{"compound": "orthorhombic Al3Ga2P3Se3", "space_group": "Pmm2", "method": "DFT-HSE06", "average distance from Al to its 4 nearest neighbors [Å]": 2.390}